Simulation summary

| Compound | Space group | Case | Method | Remark | Magnetic moment per atom [μ_B/atom] | observed |
|---|---|---|---|---|---|---|
| Co3Nb | P6_3mc, No. 186 | - | RPBE | - | 0.70 | Co3Nb (C15, Fd-3m): saturation moment per atom 0.128 μB |
| K3La3PaS8 | R-3m, No. 166 | - | r2SCAN+rVV10 | - | 0.07 | - |
| CoCr3Rh4 | I4/mmm, No. 139 | - | r²SCAN | - | 0.00 | - |
| Bi2F8Fe | C2/m, No. 12 | - | HSE06 | - | 0.36 | - |
| Al2CO | Pna2_1, No. 33 | - | r2SCAN+rVV10 | - | 0.00 | - |
| NiO3Se | Pnma, No. 62 | - | r2SCAN+U | - | 0.00 | - |
| Hf2IrO8Ti | - | film, in (010) orientation,, t_film ≈ 10 Å, surface ∥ parent {110}_tet | LDA | doubtful: the smearing may have much effect on the result | 0.03 | - |
| Br3INp | Pmma, No. 51 | - | r2SCAN+rVV10 | - | 0.00 | - |
| B2La3N4 | Immm, No. 71 | - | r2SCAN+rVV10 | - | 0.00 | - |
| Bi2SiTh3 | P-3m1, No. 164 | - | PBEsol | - | 0.00 | - |
| Ca3La4 | I4/mmm, No. 139 | - | r²SCAN | - | 0.00 | - |
| Se6Sn2V | C2/m, No. 12 | - | MS-PBEl | - | 0.12 | - |